| Compound | Symmetry | System | Method | Surface energy [J/m2] | observed |
|---|---|---|---|---|---|
| (210)-oriented MgRb₆Cl₈ surface | Fm3̄m | - | r2SCAN | 0.19 | - |
| α-Al2O3 | R-3c | (01-15) surface | r2SCAN | 2.26 | Al2O3 (R-3c): mean surface energy = 1 J/m² (from equilibrium with liquid nickel, sessile drop) |